Calculated properties

When rhombohedral La2GeI2 (R-3m) is calculated with r²SCAN+rVV10, the phonon entropy at 50 K is 40.5 J/(mol K), the phonon entropy at 100 K is 102.0 J/(mol K), the phonon entropy at 200 K is 180.0 J/(mol K), the phonon entropy at 298 K is 228.5 J/(mol K), the phonon entropy at 600 K is 314.5 J/(mol K) and the phonon entropy at 1000 K is 378.0 J/(mol K).

When tetragonal CaNi2Si2 (I4/mmm) is calculated with r²SCAN, the phonon entropy at 50 K is 6.5 J/(mol K), the phonon entropy at 100 K is 32.0 J/(mol K), the phonon entropy at 200 K is 86.5 J/(mol K), the phonon entropy at 298 K is 128.5 J/(mol K), the phonon entropy at 600 K is 210.5 J/(mol K) and the phonon entropy at 1000 K is 273.0 J/(mol K).

We ran r²SCAN+rVV10 on defect chalcopyrite magnesium gallium selenide (MgGa2Se4) and found that its phonon entropy at 50 K is 32.2 J/(mol K), its phonon entropy at 100 K is 88.2 J/(mol K), its phonon entropy at 200 K is 179.2 J/(mol K), its phonon entropy at 298 K is 242.2 J/(mol K), its phonon entropy at 600 K is 359.8 J/(mol K) and its phonon entropy at 1000 K is 448.0 J/(mol K).

We ran r²SCAN+U on triclinic BaFe2(P2O7)2 (P-1) and found that its phonon entropy at 50 K is 25 J/(mol K), its phonon entropy at 100 K is 86 J/(mol K), its phonon entropy at 200 K is 223 J/(mol K), its phonon entropy at 298 K is 342 J/(mol K), its phonon entropy at 600 K is 622 J/(mol K) and its phonon entropy at 1000 K is 865 J/(mol K).

We ran r²SCAN on tetragonal YTiGe (I4/mmm) and found that its phonon entropy at 50 K is 6.9 J/(mol K), its phonon entropy at 100 K is 30.0 J/(mol K), its phonon entropy at 200 K is 70.5 J/(mol K), its phonon entropy at 298 K is 97.8 J/(mol K), its phonon entropy at 600 K is 148.8 J/(mol K) and its phonon entropy at 1000 K is 186.6 J/(mol K).

When orthorhombic MnVSbO6 (Pbcn) is calculated with r²SCAN+U, the phonon entropy at 50 K is 6.3 J/(mol K), the phonon entropy at 100 K is 29.7 J/(mol K), the phonon entropy at 200 K is 93.6 J/(mol K), the phonon entropy at 298 K is 151.2 J/(mol K), the phonon entropy at 600 K is 282.6 J/(mol K) and the phonon entropy at 1000 K is 390.6 J/(mol K).

We ran r²SCAN on monoclinic La3ONSe2 (C2/m) and found that its phonon entropy at 50 K is 28.0 J/(mol K), its phonon entropy at 100 K is 83.3 J/(mol K), its phonon entropy at 200 K is 170.8 J/(mol K), its phonon entropy at 298 K is 231.7 J/(mol K), its phonon entropy at 600 K is 347.2 J/(mol K) and its phonon entropy at 1000 K is 435.4 J/(mol K).

When cubic Mg3BiN (Pm-3m) is calculated with r²SCAN, the phonon entropy at 50 K is 11.0 J/(mol K), the phonon entropy at 100 K is 38.5 J/(mol K), the phonon entropy at 200 K is 92.5 J/(mol K), the phonon entropy at 298 K is 133.5 J/(mol K), the phonon entropy at 600 K is 215.0 J/(mol K) and the phonon entropy at 1000 K is 277.5 J/(mol K).